According to an optimally tuned hybrid (PBE-based, with a spin-orbit correction), tetragonal YOCl has a calculated band gap indirectness (E_dir − E_g) from the optimally tuned hybrid of 0.00 eV.
At the an optimally tuned hybrid (PBE-based, with a spin-orbit correction) level, ZnSi7P2 (I-4m2) shows a calculated band gap indirectness (E_dir − E_g) from the optimally tuned hybrid of 0.00 eV.
According to an optimally tuned hybrid (PBE-based, with a spin-orbit correction), CaLuAgTe3 (P21/m) has a calculated band gap indirectness (E_dir − E_g) from the optimally tuned hybrid of 0.19 eV.